Simulation summary

According to r2SCAN+U, CaNiSc4O8 (R3m, No. 160) has a mean Bader atomic volume of calcium of 12.8 Å^3, a mean Bader atomic volume of nickel of 9.5 Å^3, a mean Bader atomic volume of scandium of 8.9 Å^3 and a mean Bader atomic volume of oxygen of 14.7 Å^3.

At the r2SCAN+rVV10 level, AsTe (P-3m1) shows a Q_LSP (−ε′/ε″) at 633 nm of 0.36, an absorptance averaged over the solar spectrum in the opaque limit of 26 %, a visible light transmittance of a 10 nm film of 6 %, a spectral extent of optical hyperbolicity of 0.00 eV and an absorptive part ε2 of the interband dielectric function averaged from 800 to 2500 nm of 66.

At the PBEsol level, Heusler VNi2Sn (Fm-3m, No. 225) (remark: without LO-TO splitting) shows a highest optical phonon frequency at Γ of 209 cm-1.

According to r2SCAN+rVV10, Sc4GeBiTe2 (P2/m, No. 10) has a heat of formation of -1.15 eV per atom.

At the HSE06 level, N migration by the interstitial mechanism in MgO (rock-salt, charge -1) (remark: this method missed its lab check) shows an Em (3D) of 1.42 eV.

According to r2SCAN+rVV10, Cs4Ge3Br10 (I4/mmm, No. 139) has an electron density-of-states effective mass of 0.75 mₑ, an effective DOS Nc (T = 300 K) of 1.6e+19 cm^-3, a gap to the next-higher conduction band of 0.00 eV, a hole effective mass mp* of 0.14 mₑ, a hole DOS mass mdh of 0.33 mₑ and a valence band effective density of states Nv at 300 K of 4.7e+18 cm^-3.

At the r2SCAN + spin-orbit coupling level, MgCdTeSe (R3m, No. 160) shows a S (undoped, 900 K) of -360 μV/K.

At the r2SCAN level, the SrRu3O12 (01-12) surface (R3c, No. 161) (O termination above O and Ru) shows a γ_avg of 0.081 J m⁻² and an average isotropic surface stress (positive = tensile) of 0.1 N/m.